Simulation summary

Crystal & Space group & Theory & Remark & Result \\
\hline
Pb2SSe & Fd-3m & PET-MAD-S 1.6 (machine-learned potential) & - & volume of the unit cell 1801 Å³; number of atoms in the cell 64 \\
Mg2CdZnSe2S2 & C2 & r²SCAN & - & cell volume 386.2 Å³; number of atoms in the cell 16; volume per atom 24.14 Å³ \\
Sc2ZnGa & #225 & PBEsol & - & unit cell volume 287.8 Å³; number of formula units Z 4; volume per atom 17.99 Å³ \\
TaNb4Zn & P4/mmm & r²SCAN & - & unit cell volume (Z = 1) 103.9 Å³ \\
Y3Co2B2N3 & #139 & r²SCAN & - & unit cell volume (Z = 2) 238.0 Å³; volume per atom 11.90 Å³ \\
Sc12Co6Ga & Im-3 & r²SCAN & - & unit-cell volume (38 atoms) 711.7 Å³ \\
Ba5Bi2O2 & #12 & r²SCAN & - & cell volume (Z = 2) 631.3 Å³ \\
Ba2IrH5 & I4mm & MS1 & - & volume of the unit cell (16 atoms) 262.7 Å³ \\
Nb2W2CN2 & #44 & PBEsol & - & unit-cell volume (14 atoms) 159.2 Å³ \\
ordered In0.8Ga0.2P & #119 & PBEsol & - & unit cell volume (20 atoms) 485.6 Å³ \\
MoNb2N3 & #164 & r²SCAN & - & unit cell volume (Z = 1) 63.26 Å³ \\
LaFe4Sb12 & #204 & PBE & - & cell volume 774.5 Å³; number of atoms in the cell 34 \\
SrTiO3 & #160 & WC & doubtful & conventional cell volume (hexagonal axes, 15 atoms) 177.8 Å³ \\
MgCdTe2 & #115 & HSE06 & - & unit cell volume 138.5 Å³; number of formula units Z 1; volume per atom 34.63 Å³ \\
NbAu2 & #191 & r2SCAN+D4 & - & volume of the conventional unit cell 51.21 Å³; number of formula units Z 1; volume per atom 17.07 Å³ \\
Cd2GeSe4 & #42 & PBEsol & - & unit-cell volume (28 atoms) 775.9 Å³ \\